## Ba2MgAsP (space group Cmc21), at 300 K
r2SCAN+rVV10 results
third-order force as a percentage of the second-order force for classical thermal displacements: 18
percent of heat-carrying phonon scattering due to four-phonon processes: 5
tunnelling contribution as a percentage of thermal conductivity: 4

## amorphous Sb45Ge19S36
r2SCAN+rVV10 results
remark: a learned potential made the glass; this method failed its lab check; its conductivities tend to be low
Allen–Feldman κ at 600 K: 0.160 W/m·K

## Ti4PdZn5 (space group P4/mmm)
r²SCAN results
K0: 124 GPa

## AgCd2AlS4 (space group I-42m), vacancy on the aluminum sublattice (VAl)
r2SCAN with HSE06 band edges results
remark: further charges may be stable
ε(+3/+2) − Ev: 0.29 eV
Ec − ε(+3/+2): 2.18 eV
ε(+2/+1) − Ev: 0.51 eV
Ec − ε(+2/+1): 1.96 eV
ε(+1/0) − Ev: 0.81 eV
Ec − ε(+1/0): 1.66 eV

## claudetite II (As2O3), conduction electrons
HSE06+SOC results
maximum power factor divided by relaxation time at 300 K: 10 ×10¹⁰ W/(m K² s)
maximum power factor divided by relaxation time at 600 K: 27 ×10¹⁰ W/(m K² s)
maximum power factor divided by relaxation time at 900 K: 39 ×10¹⁰ W/(m K² s)

## CrAs2 (space group Cmc21)
RPA@r2SCAN results
formation energy from the elements: -0.14 eV atom⁻¹

## Pd3ZnIn2 (space group P4/mmm)
r²SCAN results
In NQCC (absolute value): 19.6 MHz
highest-frequency In NQR line: 3.27 MHz

## Pm-3m SrTiO3(100) on Pnma PbBi2S4(001)
r2SCAN+rVV10 results
work of separation (WoS): 0.928 J/m²
minimum atom–atom distance between film and substrate: 2.46 Å
interface dipole potential step ΔV: -0.408 eV

## Ba5Nb5O14 (space group P2/m)
r²SCAN results
ρλ product along the least favorable axis: 69.0 ×10⁻¹⁶ Ω m²
spin polarization of the current: 0.0 %

## Cu3WSe4 (space group P-43m)
r²SCAN results
volume-specific absorption cross-section σ_abs/V of a small sphere in H₂O (400–700 nm): 8.2 μm²/μm³
volume-specific absorption cross-section σ_abs/V of a small sphere in H₂O (700–1350 nm): 0.55 μm²/μm³

## beta-NaS (space group P6_3/mmc), +1% equibiaxial strain in (0001)
PBEsol results
lowest q = 0 optical phonon frequency ν_opt (minus sign if imaginary): 66.22 cm^-1
Tr(κL)/3 at 300 K: 1.433 W/m·K
lattice contribution to the thermal conductivity normal to the c axis at 300 K: 1.659 W/m·K
c-axis phonon thermal conductivity κph at T = 300 K: 0.982 W/m·K
lattice thermal conductivity (κxx + κyy + κzz)/3 at 300 K with one isotope per element: 1.435 W/m·K

## NpTiS3 (space group Pnma)
r²SCAN results
theoretical electronic band gap: 0.00 eV

## SrMgAg2In2 (space group P-3m1)
r2SCAN+SOC results
formation energy from the elements: -0.33 eV atom⁻¹

## quartz-type BAsO4 (space group P3_121), silicon replacing arsenic (SiAs), at the chemical potential limit most favorable to the defect
r2SCAN with HSE06 band edges results
remark: further charges may be stable
defect formation energy at the valence band maximum (q = 0): 1.77 eV
defect formation energy at the valence band maximum (q = -1): 3.92 eV

## Sr3In2O6 (space group I4/mmm), conduction electrons
HSE06+SOC results
S at carrier concentration 1e+18 cm⁻³ and T = 900 K: -518 μV K⁻¹
S at carrier concentration 1e+19 cm⁻³ and T = 900 K: -322 μV K⁻¹
S at carrier concentration 1e+20 cm⁻³ and T = 900 K: -145 μV K⁻¹

## Sc2ZnGa3 (space group Fmmm)
r²SCAN results
K0: 91 GPa

## V2WPt8 (space group C2/m)
r²SCAN results
remark: metallic, and in good metals electrons carry most of the heat
B/G: 2.33
speed of longitudinal sound waves: 4.69 km s⁻¹
speed of sound (transverse waves): 2.45 km s⁻¹
average sound velocity: 2.74 km s⁻¹
Debye temp.: 331 K
minimum lattice contribution to the thermal conductivity: 0.88 W/m·K

## ScRu2Sn (space group P4/mmm)
r²SCAN results
nearest-neighbour Ru–Sn distance: 2.76 Å
nearest-neighbour Sc–Ru distance: 2.76 Å

## Ir3Pt2Bi2Sb4 (0001) (space group P-3m1)
r2SCAN+D4 results
work function φ: 4.10 eV

## Nb12RuSn3 (space group Pmmm)
r²SCAN results
450 nm reflectance: 56 %
550 nm reflectance: 61 %
633 nm reflectance: 65 %
650 nm reflectance: 66 %

## AuScS2 (space group R-3m)
r2SCAN with spin-orbit coupling results
r²SCAN spin-splitting energy ΔE at the VBM: 0.000 meV
linear-in-k spin-splitting parameter of the valence band edge from r²SCAN: 0.00 eV Å
Rashba contribution to the spin texture at the valence band edge (r2SCAN): 0.00 %
CB-edge spin splitting Δc from r2SCAN: 0.000 meV
r²SCAN linear spin-splitting constant α_CBM: 0.00 eV Å

## Ta5Ru4Rh (space group P4/mmm)
r²SCAN results
electric field gradient (EFG) Vzz at rhodium nuclei: -1.72 ×10²¹ V/m²
asymmetry parameter of the electric field gradient at Rh: 0.00

## anti-Ruddlesden-Popper Sr4Sb2O
r2SCAN+rVV10 results
K0: 45 GPa

## Eu2TeI2 (space group R-3m)
r2SCAN+rVV10 results
total magnetic moment per atom: 2.80 Bohr magnetons per atom